First-principles data

As1 Hg1 Na1 Pb1 (F-43m, no. 216) by r²SCAN+rVV10 -> convex hull distance ΔE_hull 93 meV atom⁻¹, cohesive energy 2.19 eV/atom, Fermi-level density of states 0.018 per eV per atom, γ_band 0.16 mJ/(mol K²), mass density 8.44 g/cc, formation enthalpy with spin-orbit coupling -0.150 eV/atom
BaIrBi3 (Pmn21) by r²SCAN+rVV10 -> convex hull distance ΔE_hull 108 meV atom⁻¹, cohesive energy 3.89 eV/atom, Fermi-level density of states 0.58 per eV per atom, γ_band 6.80 mJ/(mol K²), mass density 10.6 g/cc, formation enthalpy with spin-orbit coupling -0.367 eV/atom
Ir1 Mo1 Ta2 (Fm-3m, no. 225) by DFT-r2SCAN -> convex hull distance ΔE_hull 31 meV atom⁻¹, cohesive energy 7.61 eV/atom, Fermi-level density of states 0.69 per eV per atom, γ_band 6.52 mJ/(mol K²), mass density 16.6 g/cc, formation enthalpy with spin-orbit coupling -0.465 eV/atom
Ge1 La2 Sn5 (I4mm, no. 107) by DFT-r2SCAN -> convex hull distance ΔE_hull 39 meV atom⁻¹, cohesive energy 4.03 eV/atom, Fermi-level density of states 0.41 per eV per atom, γ_band 7.76 mJ/(mol K²), mass density 7.23 g/cc, formation enthalpy with spin-orbit coupling -0.526 eV/atom
Fe12 Lu2 P7 (P-6, no. 174) by DFT-r2SCAN -> convex hull distance ΔE_hull 27 meV atom⁻¹, cohesive energy 4.76 eV/atom, Fermi-level density of states 0.52 per eV per atom, γ_band 25.8 mJ/(mol K²), mass density 7.96 g/cc
PtGa by DFT-r2SCAN -> reaction volume change ΔV/V0 (elements → compound) -13.68 %, ΔfH -130.40 kJ/mol, decomposition energy (compound minus competing phases) -11.04 kJ/mol, elastic modulus (E) 168.100 GPa, bulk modulus 191.4 GPa, modulus of elasticity in shear 62.1 GPa
MgSc2S3 (P-3m1) by r²SCAN, harmonic, at constant volume -> r2SCAN harmonic phonon heat capacity at 298 K 133.8 J/(mol K)
Mg1 Rh2 Si2 Zn3 (P3m1, no. 156) by DFT-r2SCAN -> convex hull distance ΔE_hull 5 meV atom⁻¹, cohesive energy 3.79 eV/atom, Fermi-level density of states 0.17 per eV per atom, γ_band 3.12 mJ/(mol K²), mass density 6.73 g/cc
Fe4 Ga1 N2 Zn1 (P-6m2, no. 187) by PBEsol+DMFT -> electronic specific heat coefficient 66.488 mJ/(mol K²)
W3V (P4/mmm) by PBEsol+DMFT -> electronic specific heat coefficient 3.860 mJ/(mol K²)
Au2 Mg1 Mn1 (Fm-3m, no. 225) by DFT-r2SCAN -> convex hull distance ΔE_hull 23 meV atom⁻¹, cohesive energy 3.40 eV/atom, Fermi-level density of states 0.35 per eV per atom, γ_band 3.36 mJ/(mol K²), mass density 11.6 g/cc, formation enthalpy with spin-orbit coupling -0.468 eV/atom
Ce1 In4 Pt1 (Cmcm, no. 63) by DFT-r2SCAN -> convex hull distance ΔE_hull 2 meV atom⁻¹, cohesive energy 3.86 eV/atom, Fermi-level density of states 0.36 per eV per atom, γ_band 5.04 mJ/(mol K²), mass density 9.23 g/cc, formation enthalpy with spin-orbit coupling -0.649 eV/atom
Co2 Ga1 Mg2 (Immm, no. 71), cell parameters taken from Mg2Pd2Ga by PBEsol+DMFT -> electronic specific heat coefficient 27.685 mJ/(mol K²)
Tl2InUS4 (P2/m) by r²SCAN+rVV10 -> convex hull distance ΔE_hull 63 meV atom⁻¹, cohesive energy 4.19 eV/atom, Fermi-level density of states 0.24 per eV per atom, γ_band 4.48 mJ/(mol K²), mass density 7.18 g/cc, formation enthalpy with spin-orbit coupling -0.940 eV/atom
Ga1 La3 Zn1 (Fmmm, no. 69) by DFT-r2SCAN -> convex hull distance ΔE_hull 50 meV atom⁻¹, cohesive energy 3.60 eV/atom, Fermi-level density of states 0.89 per eV per atom, γ_band 10.45 mJ/(mol K²), mass density 6.44 g/cc
Ga1 In1 O5 Zn2 (P6_3/mmc, no. 194) by DFT-r2SCAN -> CV at 50 K 27.0 J/(mol K), CV at 100 K 72.0 J/(mol K), CV at 200 K 139.5 J/(mol K), CV at 298 K 175.5 J/(mol K), CV at 600 K 209.7 J/(mol K), CV at 1000 K 218.7 J/(mol K)
amorphous SiN0.124 (density 2.512 g/cm³) by r²SCAN+rVV10 (remark: a learned potential made the glass) -> phonon entropy at 300 K 2.27 k_B per atom, E_ZPE 67.4 meV atom⁻¹
S3 Sc1 Y2 (P-3m1, no. 164) by DFT-r2SCAN -> convex hull distance ΔE_hull 17 meV atom⁻¹, cohesive energy 5.72 eV/atom, Fermi-level density of states 0.48 per eV per atom, γ_band 6.72 mJ/(mol K²), mass density 4.42 g/cc
amorphous Si20.3Na10Zr4.6Ti3.4O61.7 by r²SCAN+rVV10 (remark: a learned potential made the glass) -> phonon entropy at 300 K 2.09 k_B per atom, E_ZPE 87.4 meV atom⁻¹
hexagonal close-packed ruthenium (Ru) by PBEsol+DMFT -> electronic specific heat coefficient 2.247 mJ/(mol K²); vs experimental value: Sommerfeld coefficient 3 mJ/(mol K²)
Cu3 Ho3 Sb4 (I-43d, no. 220) by DFT-r2SCAN -> S_vib(50 K) 52 J/(mol K), S_vib(100 K) 155 J/(mol K), S_vib(200 K) 304 J/(mol K), S_vib(298 K) 398 J/(mol K), S_vib(600 K) 570 J/(mol K), S_vib(1000 K) 696 J/(mol K)
Ge1 Nb2 Ni2 Si1 (Pmc2_1, no. 26) by DFT-r2SCAN -> convex hull distance ΔE_hull 0.0 meV atom⁻¹, cohesive energy 5.76 eV/atom, Fermi-level density of states 0.60 per eV per atom, γ_band 8.52 mJ/(mol K²), mass density 8.12 g/cc
Al1 Fe4 Nb1 (F-43m, no. 216) by DFT-r2SCAN -> convex hull distance ΔE_hull 35 meV atom⁻¹, cohesive energy 4.92 eV/atom, Fermi-level density of states 0.49 per eV per atom, γ_band 6.90 mJ/(mol K²), mass density 7.28 g/cc
Al5 V1 (P6_322, no. 182) by DFT-r2SCAN -> convex hull distance ΔE_hull 50 meV atom⁻¹, cohesive energy 3.95 eV/atom, Fermi-level density of states 0.47 per eV per atom, γ_band 6.60 mJ/(mol K²), mass density 3.41 g/cc